Calculated properties

Hf2TiSiO8 (space group I-4m2, #119) | MACE-MPA-0+D3(BJ) (machine-learned potential) | unit cell volume (24 atoms) 277.6 Å³ | volume per atom 11.57 Å³
V8Ge (space group I4/mmm, #139) | r²SCAN | conventional cell volume 241.0 Å³ | number of formula units Z 2
ordered Mg0.5Zn0.5O (space group Cmmm, #65) | r²SCAN | volume of the unit cell (16 atoms) 197.3 Å³
HfSi3C4 (space group P3m1, #156) | GFN1-xTB (tight binding) | volume of the conventional unit cell 201.4 Å³ | number of atoms in the cell 16